CaLaW2O7 (No. 15) by r2SCAN+U → theoretical density 7.58 g/cm^3, energy above the lowest-energy combination of other phases 57 meV per atom
CoCu (P3m1) by r2SCAN → theoretical density 9.15 g/cm^3, energy above the lowest-energy combination of other phases 41 meV per atom, cohesive energy 4.27 eV/atom, N(E_F) 0.51 per eV per atom
melt-quenched amorphous Al27.6P6.6Ge2.6O63.2 by r2SCAN+rVV10 (remark: a learned potential made the glass) → density (d) 3.150 g/cm^3, Young modulus 125.652 GPa, average cation CN 4.557, mean nearest-neighbour bond distance 1.770 angstrom, energy of formation from the elements -2.940 eV/atom
Ag12Hg6PdGe5S24 (No. 1) by r2SCANh → theoretical density 5.64 g/cm^3
Ag2Br3 (No. 167) by r2SCAN+rVV10 → theoretical density 5.87 g/cm^3, energy above the lowest-energy combination of other phases 20 meV per atom, cohesive energy 2.51 eV/atom, N(E_F) 1.24 per eV per atom
YWN3 (No. 15) by r2SCAN → theoretical density 6.89 g/cm^3, energy above the lowest-energy combination of other phases 16 meV per atom, cohesive energy 6.49 eV/atom
Cs2Ni5Co2O6(AsO4)2 (No. 2) by r2SCAN+U+rVV10 → theoretical density 5.33 g/cm^3, energy above the lowest-energy combination of other phases 19 meV per atom
melt-quenched amorphous germanium-antimony-tellurium-selenium (17 at.% Ge, 5 at.% Sb, 61.6 at.% Te and 16.4 at.% Se) by a learned potential → mass per unit volume 5.243 g/cm^3, number density 28.702 atoms/nm³, average coordination number 2.557
CsIr4Al3Sb (P4/nmm) by r2SCAN+rVV10 → theoretical density 10.90 g/cm^3, energy above the lowest-energy combination of other phases 32 meV per atom, cohesive energy 5.81 eV/atom, N(E_F) 0.16 per eV per atom
geikielite (magnesium titanate) (No. 148) by PBEsol → theoretical density 3.912 g/cm^3, average nearest-neighbor distance 1.901 angstrom, lattice constant a 5.050 angstrom, c-axis lattice parameter 13.85 angstrom, mean distance d_avg of the 6 nearest atoms from the Ti site 1.980 angstrom [measured: density 3.91 g/cm³ (298 K), a = 5.054, c = 13.898 Å (geikielite, ilmenite type, 299 K, X-ray diffraction)]
CaIr5 (No. 191) by r2SCAN → theoretical density 16.04 g/cm^3, cohesive energy 6.34 eV/atom, N(E_F) 1.326 per eV per atom
melt-quenched amorphous In26.5W6Zn4.9O62.6 by r2SCAN+rVV10 (remark: a learned potential made the glass) → mass per unit volume 6.85 g/cm^3
NiCuBi2 (No. 164) by r2SCAN → theoretical density 11.05 g/cm^3, energy above the lowest-energy combination of other phases 59 meV per atom, cohesive energy 3.22 eV/atom, N(E_F) 0.39 per eV per atom
Au2InBi3 (No. 38) by r2SCAN → theoretical density 11.94 g/cm^3, average nearest-neighbor distance 3.053 angstrom, lattice constant a 4.033 angstrom, lattice parameter b 4.547 angstrom, c-axis lattice parameter 17.22 angstrom, Au-site bond distance averaged over the first neighbor shell 3.182 angstrom
NaLi3TiTeSe3 (No. 4) by r2SCAN+rVV10 → theoretical density 3.51 g/cm^3, energy above the lowest-energy combination of other phases 57 meV per atom, cohesive energy 3.63 eV/atom
Ca2SnSiTe6 (No. 2) by r2SCAN → theoretical density 4.75 g/cm^3, energy above the lowest-energy combination of other phases 46 meV per atom, cohesive energy 3.39 eV/atom, N(E_F) 0.12 per eV per atom
Li3Mn2(CO3)3F (Cc) by r2SCAN+U → theoretical density 3.04 g/cm^3, energy above the lowest-energy combination of other phases 51 meV per atom
Sr2ScCrO6 (C2/m) by r2SCAN+U → theoretical density 5.07 g/cm^3
orthorhombic MnNiGe (Pnma) by r2SCAN → theoretical density 7.81 g/cm^3, energy above the lowest-energy combination of other phases 13 meV per atom, cohesive energy 4.23 eV/atom, N(E_F) 0.45 per eV per atom
Hf26C (No. 229) by r2SCAN → theoretical density 13.10 g/cm^3, energy above the lowest-energy combination of other phases 310 meV per atom, N(E_F) 1.29 per eV per atom
CdSiAsP (No. 24) by r2SCAN → theoretical density 4.55 g/cm^3, energy above the lowest-energy combination of other phases 6 meV per atom, cohesive energy 3.24 eV/atom
melt-quenched amorphous Al29.3Hf6.9La2.3O61.4 by r2SCAN+rVV10 (remark: a learned potential made the glass) → density (d) 4.846 g/cm^3, Young modulus 143.658 GPa, average cation CN 5.115, mean nearest-neighbour bond distance 1.943 angstrom, energy of formation from the elements -3.361 eV/atom
sodium cyanide (No. 160) by HSE06 → theoretical density 1.645 g/cm^3, average nearest-neighbor distance 1.565 angstrom, lattice constant a 5.329 angstrom, c-axis lattice parameter 6.032 angstrom, mean distance d_avg of the 8 nearest atoms from the Na site 2.938 angstrom [measured: NaCN (cubic, Fm-3m): density 1.6 g/cm³]
ScTi3N4 (Cmmm) by r2SCAN → theoretical density 5.15 g/cm^3, energy above the lowest-energy combination of other phases 11 meV per atom, cohesive energy 6.64 eV/atom, N(E_F) 0.38 per eV per atom